Within r²SCAN+rVV10, anti-PbCl2-type Rb2Te (at 300 K) is found to have a 50% quantile of the κL-weighted phonon frequency distribution for a 100 nm grain size of 30 1/cm and a 90% quantile of the κL-weighted phonon frequency distribution for a 100 nm grain size of 81 1/cm. Ba2MgTeO6 [Fm-3m] (at 600 K) was studied in r2SCAN, where its 50% quantile of the κL-weighted phonon frequency distribution for a 100 nm grain size equals 77 1/cm and its 90% quantile of the κL-weighted phonon frequency distribution for a 100 nm grain size equals 285 1/cm.